Simulation summary

[r2SCAN+rVV10] Ba2ZnSb2 (space group Ibam): electric field gradient V_zz at Ba = 3.39 ×10²¹ V/m², asymmetry parameter of the electric field gradient at Ba = 0.95, modulus of the barium nuclear quadrupole coupling e²Qq/h = 19.3 MHz, highest nuclear quadrupole resonance frequency of barium = 11.0 MHz, electric field gradient V_zz at Zn = 0.55 ×10²¹ V/m², asymmetry parameter of the electric field gradient at Zn = 0.23
[DFT (PBEsol)] CdZn₂SeTe₂ (space group P3m1, No. 156): C44 = 17.67 GPa, Poisson's ratio from the Hill-averaged bulk and shear moduli = 0.322, longitudinal acoustic velocity (polycrystalline average) = 3.653 km/s, transverse acoustic velocity v_T in polycrystalline form = 1.873 km/s, Θ_D (elastic) = 205.6 K
[r2SCAN meta-GGA] Zr₄Ru₃Cu (space group Pmmm, No. 47): CIE L* = 77, CIE 1976 a* coordinate = 5, colour coordinate b* = 6, C* (CIELAB color) = 7
[r2SCAN meta-GGA] IrSnAs (space group P2₁/c, No. 14): closest Ir–As contact distance = 2.41 Å, closest Ir–Sn contact distance = 2.70 Å
[HISS] PdPt₅Ag₂ (space group Immm, No. 71): calculated bandgap energy = 0.00 eV
[r2SCAN meta-GGA] YScSe₂ (space group R3m, No. 160), Vac_Se[0] (site 2 of 2), pure-element reservoirs, 28-atom supercell: formation enthalpy = 4.91 eV
[r2SCAN meta-GGA] ZrSi₂ (zirconium disilicide) (space group Pnma, No. 62): percent a-axis strain at 1% volumetric strain = 0.45, percent change in lattice parameter b per 1% change in volume = 0.20, axial strain ε_c (%) at a volume strain of 1% = 0.35
[r2SCAN meta-GGA] La₃NiAlS₇ (space group P6₃, No. 173): rigidity modulus = 28.1 GPa, Young modulus = 72.7 GPa, Poisson ratio = 0.29, mass density = 4.43 g/cm^3, bulk modulus = 57.3 GPa, elastic anisotropy (universal index) = 1.3
[r2SCAN+rVV10 and r2SCAN] C₂₄H₂₀BRb (rubidium tetraphenylborate) (space group I4̄2m, No. 121): elastic modulus c11 = 13.3 GPa, elastic modulus c12 = 8.4 GPa, elastic modulus c13 = 6.6 GPa, elastic modulus c33 = 22.6 GPa, elastic modulus c44 = 4.0 GPa, elastic modulus c66 = 8.8 GPa
[HSE06+D3] LiScI₄ (space group C2/m, No. 12), two-dimensional crystal, 4L: calculated bandgap energy = 2.63 eV
[r2SCAN+rVV10 shifted to the HSE06 gap] AgAlBr₄ (silver tetrabromoaluminate) (space group P4̄2c, No. 112): refractive index in the long-wavelength limit = 1.81, optical permittivity ε_opt = 3.26, real part of the complex refractive index at 589 nm = 1.84, static electronic birefringence = 0.000, birefringence value (Δn) at λ = 589 nm = 0.001, Abbe coefficient = 32
[HSE06 hybrid DFT] Cu₈Sb, (110)-oriented film, approximately 11 Å thick, with Ag on the outermost Cu sites: calculated bandgap energy = 0.00 eV